Computed values

3C-silicon carbide [F-43m] was studied in DFT (r2SCAN), where its cell volume equals 83.17 Å³, its number of atoms in the cell equals 8 and its volume per atom equals 10.40 Å³.
MgZrNi4 [F-43m] was studied in DFT (LDA), where its cell volume equals 301.9 Å³ and its number of formula units Z equals 4.
zinc-blende cadmium(II) sulfide was studied in LAK, where its cell volume equals 213.2 Å³ and its number of formula units Z equals 4.
La2PI [R-3m] was studied in r2SCAN+rVV10, where its cell volume (hexagonal axes) equals 372.2 Å³ and its number of formula units Z equals 3.
AgLiCuS2 [I-4m2] was studied in DFT-PBEsol, where its cell volume (10 atoms) equals 155.8 Å³ and its volume per atom equals 15.58 Å³.
ordered Ni4Zn0.5Hg2.5Ge [Amm2] was studied in PET-OMat-S (machine-learned potential), where its cell volume (32 atoms) equals 469.1 Å³.
Within DFT-PBEsol, CdAl4P4Se [R3m] is found to have a cell volume (hexagonal axes) of 649.8 Å³ and a number of formula units Z of 3.
TaNb4Ru5 [P4/m] was studied in DFT-PBEsol, where its cell volume (10 atoms) equals 155.4 Å³.
Within DFT-PBEsol, Co2CuIn [P4/mmm] (remark: doubtful: it relaxed to a cell whose proportions differ from the given one's by over 8%) is found to have a cell volume of 51.35 Å³ and a number of atoms in the cell of 4.
Within r2SCAN+rVV10, Be2NOF5 [P3] is found to have a cell volume of 104.2 Å³ and a number of formula units Z of 1.
NiFe [P-6m2] was studied in LAK, where its cell volume (2 atoms) equals 23.73 Å³.
Within DFT-PBEsol, Ba4Mg4SiGe3 [Pm] is found to have a cell volume of 328.5 Å³ and a number of atoms in the cell of 12.